formula; symmetry; system; method; remark; result
Ra2GaPS5; Pnma; non-spin-polarized; r2SCAN+rVV10; -; calculated energy gap 2.72 eV
wolframite-type MgMoO4; P2/c; C on O's site, site 4g at 0.28 0.39 0.06; r2SCAN with HSE06 band edges; further charges may be stable; emission FWHM at 300 K for hole capture in charge state +3 0.66 eV
Ba2NiSi3; Fmmm; -; DFT-r2SCAN; -; "elastic stiffness constant C44 30.4 GPa; elastic stiffness constant C55 42.3 GPa; elastic stiffness constant C66 29.4 GPa"
GdZnGe; P63/mmc; -; DFT-r2SCAN; -; "Ge quadrupolar coupling magnitude 14.3 MHz; highest Ge NQR frequency 2.38 MHz"